First-principles data

[DFT (r2SCAN)] monoclinic Sr5Au2 in C2/c (remark: elastically unstable): density = 5.03 g/cm³
[hybrid DFT (HSE06)] Zn(NO3)2 in Pa-3: calculated band gap = 5.52 eV
[DFT (r2SCAN)] Mn6AlGe in P4/mmm: magnetic moment = 0.03 μB per atom
[DFT (r2SCAN)] monoclinic Sc3CoSn3 in C2/m: electrons per atom (filled shells, Sc 3d) = 1.9, band centre from the Fermi level (filled shells, Sc 3d) = -1.64 eV, electrons per atom (filled shells, Co 3d) = 7.9, band centre from the Fermi level (filled shells, Co 3d) = -1.77 eV, electrons per atom (filled shells, Sn 5s) = 1.4, band centre from the Fermi level (filled shells, Sn 5s) = -7.83 eV
[DFT (r2SCAN)] Sc4Ru2PtSn in R-3m: states at the Fermi level per eV per atom of its element (Sc 3d) = 0.20, states at the Fermi level per eV per atom of its element (Ru 4d) = 0.65, states at the Fermi level per eV per atom of its element (Pt 5d) = 0.25, states at the Fermi level per eV per atom of its element (Sn 5s) = 0.10, states at the Fermi level per eV per atom of its element (Sn 5p) = 0.18
[DFT (r2SCAN)] alpha-YbPdSn(10-10) surface, terminated by half a plane of YbPdSn over Sn: outer atoms move out from slab middle (Sn) = 0.02 Å, outer atoms move out from slab middle (Pd) = -0.27 Å, outer atoms move out from slab middle (Yb) = -0.23 Å
[DFT-PBEsol] orthorhombic NbZrTa2N4 in Pmm2, same cell size and shape as HfZrTa2N4: phonon-limited resistivity at 300 K = 23.6 μΩ cm
[DFT (r2SCAN)] tetragonal Ca2OClF in I-4m2: formation energy = -3.24 eV per atom
[N12-SX] rhombohedral ordered Cd0.6Hg0.4Se0.2Te0.8(11-20) surface in R3m, thickness t = 4.5 Å: surface electron affinity = 3.14 eV
[r2SCAN+rVV10] orthorhombic BaCuBi3 in Pmn2_1: states at Fermi level with spin-orbit coupling = 0.48 per eV per atom
[DFT (r2SCAN)] Sc2Zn3Sn in Fmmm: magnetic moment = 0.06 μB per atom
[DFT (r2SCAN)] monoclinic Sr2CdB2O6 in C2/m (remark: doubtful): hole mass (harmonic mean over directions) = 1.585 m_e